DFT results

Compound & Space group & Theory & Remark & Result \\
\hline
monoclinic zinc beryllium selenide ZnBeSe$_2$ & #8 & DFT-r2SCAN & signs depend on the cell's orientation & second-harmonic coefficient (d11) 10.9 pm/V; second-harmonic coefficient (d32) -8.76 pm/V; second-harmonic coefficient (d13) -6.92 pm/V; second-harmonic coefficient (d33) 6.21 pm/V; second-harmonic coefficient (d31) 4.73 pm/V; second-harmonic coefficient (d12) -4.43 pm/V \\
orthorhombic lead zirconium titanium oxide Pb$_5$Zr$_2$Ti$_3$O$_{15}$ & #25 & DFT-r2SCAN & signs depend on the cell's orientation & second-harmonic coefficient (d31) -14.2 pm/V; second-harmonic coefficient (d32) -12.9 pm/V; second-harmonic coefficient (d33) 0.68 pm/V \\